DFT results

- cubic Sr$_2$ZrFeO$_6$ [Fm-3m, #225]: GGA-PBE (remark: doubtful) unit cell volume (40 atoms) 499.2 Å³
- monoclinic In$_4$AsN$_3$ [Cm, #8]: r2SCAN meta-GGA cell volume 294.1 Å³, number of atoms in the cell 16
- trigonal Sr$_3$Zn$_6$AsP$_2$Sb$_3$ [P31m, #157]: GGA-PBEsol unit cell volume (Z = 1) 352.2 Å³
- PbSiO3 [P2/c]: r2SCAN meta-GGA cell volume V 898.1 Å³, number of formula units Z 12
- Ti2V4Au3C3 [C2/c]: r2SCAN meta-GGA unit cell volume (48 atoms) 616.3 Å³
- tetragonal SrCa$_2$Zn [P4mm, #99]: GGA-PBEsol cell volume (Z = 1) 136.5 Å³, volume per atom 34.12 Å³
- Heusler TiNi$_2$Sn: GGA-PBEsol volume of the unit cell 220.2 Å³, number of atoms in the cell 16
- orthorhombic WTaC$_2$ [Pmm2, #25]: GGA-PBEsol volume of the conventional unit cell 43.09 Å³, number of atoms in the cell 4
- rhombohedral Al$_3$InO$_6$ [R3, #146]: SevenNet-l3i5 (machine-learned potential) unit cell volume (hexagonal axes) 292.0 Å³, number of formula units Z 3, volume per atom 9.734 Å³
- cubic Au [Im-3m, #229]: HSE06 hybrid DFT volume of the unit cell 35.13 Å³, number of atoms in the cell 2
- orthorhombic VMnIrCo [Pmmm, #47]: GGA-PBEsol unit cell volume (Z = 1) 47.61 Å³
- monoclinic CuO [C2/c]: r2SCAN+U conventional cell volume (8 atoms) 84.88 Å³